First-principles data

Crystal & Space group & Functional & Result \\
\hline
tetragonal strontium actinium molybdenum oxide SrAcMo$_{2}$O$_{8}$ & I$\bar{4}$m2 & HSE06 & largest sphere-integrated Mo moment magnitude 0.44 Bohr magnetons \\
monoclinic C$_{8}$H$_{6}$Cl$_{4}$CuN$_{4}$ & P2$_{1}$/c & HSE06 & largest sphere-integrated Cu moment magnitude 0.69 Bohr magnetons \\
MnInTeO6 & Pc & HSE06 & largest sphere-integrated Mn moment magnitude 3.36 Bohr magnetons \\
triclinic manganese protactinium oxide Mn$_{3}$PaO$_{6}$ & P1 & HSE06 & largest sphere-integrated Mn moment magnitude 4.22 Bohr magnetons \\